Computed values

formula & method & remark & ion-clamped dielectric constant & static dielectric constant (electronic + ionic) \\
\hline
amorphous In$_{0.57}$Al$_{0.3}$Zr$_{0.13}$O$_{1.57}$ & r2SCAN+rVV10 & a learned potential made the glass & 3.98 & 16.9 \\
amorphous Zn$_{0.42}$Sn$_{0.31}$Ga$_{0.22}$In$_{0.05}$O$_{1.45}$ & r2SCAN+rVV10 & a learned potential made the glass & 4.18 & 14.8 \\
amorphous Hf$_{0.79}$Zr$_{0.15}$Ba$_{0.06}$O$_{1.94}$ & r2SCAN+rVV10 & a learned potential made the glass & 4.34 & 20.4 \\
amorphous silicon strontium oxynitride (Si$_{0.91}$Sr$_{0.09}$O$_{0.588}$N$_{0.882}$) & r2SCAN+rVV10 & a learned potential made the glass & 3.32 & 7.53 \\
amorphous Ta$_{0.5}$Hf$_{0.28}$Al$_{0.22}$O$_{2.14}$ & r2SCAN+rVV10 & a learned potential made the glass & 4.03 & 16.8 \\
amorphous silicon strontium zirconium oxynitride (Si$_{0.51}$Sr$_{0.3}$Zr$_{0.19}$O$_{1.258}$N$_{0.295}$) & r2SCAN+rVV10 & a learned potential made the glass & 3.21 & 10.8 \\
amorphous Zr$_{0.64}$Ti$_{0.36}$O$_{x}$ & r2SCAN+rVV10 & a learned potential made the glass & 5.04 & 26.4 \\
amorphous Zn$_{0.8}$Al$_{0.15}$In$_{0.05}$O$_{1.1}$ & r2SCAN+rVV10 & a learned potential made the glass & 3.93 & 12.1 \\
amorphous S$_{0.4}$Sb$_{0.32}$As$_{0.28}$ & r2SCAN+rVV10 & a learned potential made the glass & 10.5 & 19.2 \\
amorphous Si oxynitride with 42% N & r2SCAN+rVV10 & a learned potential made the glass; the cells have voids & 2.89 & 5.61 \\
amorphous silicon yttrium oxynitride (Si$_{0.7}$Y$_{0.3}$O$_{1.105}$N$_{0.497}$) & r2SCAN+rVV10 & a learned potential made the glass & 3.35 & 9.99 \\
amorphous Sn$_{0.42}$Ga$_{0.38}$Zn$_{0.2}$O$_{1.61}$ & r2SCAN+rVV10 & a learned potential made the glass & 4.04 & 13.8 \\
amorphous aluminum silicon oxynitride (Al$_{0.88}$Si$_{0.12}$O$_{1.213}$N$_{0.231}$) & r2SCAN+rVV10 & a learned potential made the glass & 2.97 & 7.93 \\
amorphous Al$_{0.53}$Y$_{0.47}$O$_{x}$ & r2SCAN+rVV10 & a learned potential made the glass & 3.33 & 13.2 \\
amorphous Ta$_{0.5}$Nb$_{0.3}$Bi$_{0.2}$O$_{2.3}$ & r2SCAN+rVV10 & a learned potential made the glass & 4.47 & 21.4 \\
amorphous Zn49Mg26Al18Ga7 oxide & r2SCAN+rVV10 & a learned potential made the glass & 3.45 & 13.3 \\
amorphous Al94Zr6 oxynitride with 12% N & r2SCAN+rVV10 & a learned potential made the glass & 3.14 & 9.47 \\
amorphous Pb50Te50 oxide & r2SCAN+rVV10 & a learned potential made the glass & 4.69 & 22.7 \\
amorphous silicon zirconium oxynitride (Si$_{0.9}$Zr$_{0.1}$O$_{0.348}$N$_{1.101}$) & r2SCAN+rVV10 & a learned potential made the glass & 4.06 & 9.12 \\
amorphous ZnInSnO$_{x}$ (Zn:In:Sn = 63:26:11) & r2SCAN+rVV10 & a learned potential made the glass & 4.48 & 16.4 \\
amorphous Si$_{0.41}$B$_{0.34}$Ca$_{0.25}$O$_{1.58}$ & r2SCAN+rVV10 & a learned potential made the glass & 2.44 & 6.31 \\
amorphous Ge$_{0.44}$Se$_{0.44}$Te$_{0.12}$ & r2SCAN+rVV10 & a learned potential made the glass & 10.9 & 19.5 \\
amorphous Al76Zr24 oxide & r2SCAN+rVV10 & a learned potential made the glass & 3.29 & 11.9 \\
amorphous hafnium scandium oxynitride (Hf$_{0.54}$Sc$_{0.46}$O$_{0.708}$N$_{0.708}$) & r2SCAN+rVV10 & a learned potential made the glass & 5.86 & 24.4 \\
amorphous SnInZnO$_{x}$ (Sn:In:Zn = 42:37:21) & r2SCAN+rVV10 & a learned potential made the glass & 4.35 & 16.5 \\
amorphous Te-Ge-S (30 at.% Ge and 20 at.% S, balance Te) & r2SCAN+rVV10 & a learned potential made the glass & 11.6 & 21.4 \\
amorphous Se$_{0.65}$Ge$_{0.25}$Ga$_{0.1}$ & r2SCAN+rVV10 & a learned potential made the glass & 6.34 & 9.40 \\
amorphous Nb73Bi27 oxide & r2SCAN+rVV10 & a learned potential made the glass & 4.69 & 28.7 \\
amorphous SnZnInO$_{x}$ (Sn:Zn:In = 58:23:19) & r2SCAN+rVV10 & a learned potential made the glass & 4.27 & 14.7 \\
amorphous Hf80Ta15La5 oxide & r2SCAN+rVV10 & a learned potential made the glass & 4.41 & 20.1 \\
amorphous As21In17Ag5Se57 & r2SCAN+rVV10 & a learned potential made the glass & 9.23 & 18.2 \\
amorphous B$_{0.62}$La$_{0.24}$Si$_{0.07}$Ti$_{0.07}$O$_{1.57}$ & r2SCAN+rVV10 & a learned potential made the glass & 3.03 & 10.5 \\